DFT results

r²SCAN gives La2PdAu3Zn4 intermetallic (#115) a La 5d partial density of states at the Fermi level per eV per La atom of 1.28, a La 4f partial density of states at the Fermi level per eV per La atom of 0.15, a Pd 4d partial density of states at the Fermi level per eV per Pd atom of 0.17, an Au 5d partial density of states at the Fermi level per eV per Au atom of 0.070 and a Zn 3d partial density of states at the Fermi level per eV per Zn atom of 0.009.

r²SCAN+rVV10 predicts that AgCd2GaSe2S2 (Fmm2) has an E_form of -0.66 eV atom⁻¹.

r²SCAN predicts that MgPtAl4 (Cmcm) has a real relative permittivity (n² − k²) at 633 nm of -9.9 and an ε″(633 nm) of 29.

r²SCAN gives Li6LaPd2 intermetallic (#123) a La 5d partial density of states at the Fermi level per eV per La atom of 0.89, a La 4f partial density of states at the Fermi level per eV per La atom of 0.060 and a Pd 4d partial density of states at the Fermi level per eV per Pd atom of 0.12.

r²SCAN+U+rVV10 shifted to the HSE06 gap gives the sodium silver manganese chloride NaAgMnCl6 (#5) a computed absorption onset relative to the band gap of 0.00 eV, an E_onset (direct absorption, α = 10/μm) of 1.67 eV, a 589 nm absorption coefficient due to k-conserving transitions of 2.7 per μm and a η_max of an ideal 0.5 μm thick solar cell (direct transitions only) of 31.0 %.

r²SCAN gives L21 Ru2TiSn (temp. 300 K) a κ_lat of 20 W/(m·K), a lattice thermal conductivity κl in the absence of isotopic disorder of 24 W/(m·K), a κL at 100 nm grain size of 13 W/(m·K), a phononic thermal diffusivity of 7.9 mm²/s, a volumetric specific heat at constant volume of 2.51 MJ/(m³ K) and a heat-capacity-weighted anharmonic linewidth (% of frequency) of 0.28.

r²SCAN+D3(BJ) predicts that C8H10N2O6 (#1) (under uniaxial strain of -1.2% in the [100] direction) (remark: doubtful) has a CBM effective mass of 5.43 mₑ.

r²SCAN with HSE06 band edges predicts that S on O's site in Nd2Ti2O5S2 (I4/mmm) (site 2a at 0 0 0, in the growth that favours it most) (remark: further charges may be stable) has a formation energy (charge +2, Fermi level at VBM) of 1.11 eV and a formation energy (charge 0, Fermi level at VBM) of 1.35 eV.